With r²SCAN, we obtain for tetragonal lithium zinc thiophosphate (I4̄, No. 82) a unit cell volume (Z = 2) of 298.9 Å³. With r²SCAN+rVV10, we obtain for ZnPt2Si2 (C2/m) a unit cell volume (10 atoms) of 159.1 Å³ and a volume per atom of 15.91 Å³. Calculations on orthorhombic K₂PdS₂ (Cmc2₁, No. 36) with GGA-PBEsol yield a unit cell volume (20 atoms) of 486.5 Å³. Calculations on monoclinic Fe₂O₁₅P₅ (Pc, No. 7) with r²SCAN+U yield a unit cell volume (Z = 2) of 543.4 Å³. With PET-OMAD-S (machine-learned potential), we obtain for triclinic As₃CdIn₂PSn (P1, No. 1) a unit cell volume (Z = 2) of 438.3 Å³. Calculations on tetragonal HfO₄Sn (P4̄2₁m, No. 113) with LAK yield a unit cell volume (12 atoms) of 149.5 Å³. Calculations on tetragonal CaMg₂Pd₂ (P4/mbm, No. 127) with r²SCAN yield a unit cell volume (10 atoms) of 190.7 Å³ and a volume per atom of 19.07 Å³. With r²SCAN, we obtain for TaW2N5 (Pca21) a unit cell volume of 338.9 Å³ and a number of formula units Z of 4. With r²SCAN, we obtain for BaScAuTe3 (P21/m) a unit cell volume of 377.3 Å³ and a number of atoms in the cell of 12. With GGA-PBEsol, we obtain for tetragonal Ag₈Al₈CaSr₃ (I4mm, No. 107) a unit cell volume of 843.8 Å³ and a number of formula units Z of 2. With SevenNet-l3i5 (machine-learned potential), we obtain for K2TlAsI6 (R3) a unit cell volume (hexagonal axes) of 1456 Å³ and a number of formula units Z of 3. With r²SCAN, we obtain for monoclinic Ac₂O₆Re (P2₁/c, No. 14) a unit cell volume (Z = 2) of 289.8 Å³ and a volume per atom of 16.10 Å³. Calculations on rhombohedral Cd₅O₆Zn (R32, No. 155) with OFR2 yield a unit cell volume (hexagonal axes) of 529.0 Å³, a number of atoms in the cell of 36 and a volume per atom of 14.70 Å³. With HSE06+D3, we obtain for tetragonal AlAuSnTe₄ (I4̄, No. 82) a unit cell volume (Z = 2) of 429.2 Å³. With r²SCAN, we obtain for tetragonal Au₁₂Cu₃Mn (P4/mmm, No. 123) a unit cell volume (16 atoms) of 261.6 Å³. With PBE+D3(BJ), we obtain for monoclinic HfS₂Se₂Sn (Pm, No. 6) a unit cell volume (6 atoms) of 142.7 Å³. With GGA-PBEsol, we obtain for trigonal Pb₄Se₅TeZn₂ (P3̄m1, No. 164) a unit cell volume of 306.4 Å³ and a number of atoms in the cell of 12. With r²SCAN+rVV10, we obtain for monoclinic As₂Ba₂Ge (P2₁/c, No. 14) a unit cell volume of 624.4 Å³ and a number of formula units Z of 4. With GGA-PBEsol, we obtain for orthorhombic Al₂N₅Y₃ (Immm, No. 71) a unit cell volume of 245.4 Å³, a number of atoms in the cell of 20 and a volume per atom of 12.27 Å³. With r²SCAN, we obtain for rhombohedral AsIRa₂ (R3̄m, No. 166) a unit cell volume (hexagonal axes, 12 atoms) of 554.2 Å³ and a volume per atom of 46.19 Å³. With HSE, we obtain for trigonal BGaNP (P3m1, No. 156) a unit cell volume (4 atoms) of 46.98 Å³. Calculations on tetragonal PbSrTe₂ (P4/mmm, No. 123) with optB88-vdW yield a unit cell volume of 145.5 Å³, a number of atoms in the cell of 4 and a volume per atom of 36.37 Å³. Calculations on orthorhombic O₁₆Sn₇V (Immm, No. 71) with r²SCANh yield a unit cell volume (Z = 2) of 560.2 Å³ and a volume per atom of 11.67 Å³. With r²SCAN, we obtain for PdPtSe2 (Pmmm) a unit cell volume of 87.12 Å³ and a number of formula units Z of 1. Calculations on Cd2SeTe (R3m) with LDA yield a unit cell volume (hexagonal axes, 12 atoms) of 365.8 Å³. Calculations on LuBiO3 (R3c) with r²SCAN+D4 yield a unit cell volume (hexagonal axes, Z = 6) of 451.0 Å³. Calculations on Li2Be2SiTe5 (P1) with r²SCAN yield a unit cell volume of 263.0 Å³ and a number of atoms in the cell of 10. Calculations on vacancy-ordered double perovskite Rb2SnCl6 (Fm-3m) with PET-OMat-S (machine-learned potential) yield a unit cell volume (36 atoms) of 1141 Å³. Calculations on hexagonal N₂TaTi (P6̄m2, No. 187) with LDA yield a unit cell volume of 38.98 Å³ and a number of formula units Z of 1. With r²SCAN, we obtain for tetragonal iron palladium (I4₁/amd, No. 141) a unit cell volume (Z = 4) of 110.1 Å³. Calculations on rhombohedral AlO₆ScZn₃ (R3m, No. 160) with r²SCAN yield a unit cell volume (hexagonal axes, 33 atoms) of 370.5 Å³ and a volume per atom of 11.23 Å³. Calculations on trigonal CrCsO₆Os (P312, No. 149) with r²SCAN yield a unit cell volume of 150.9 Å³, a number of formula units Z of 1 and a volume per atom of 16.77 Å³.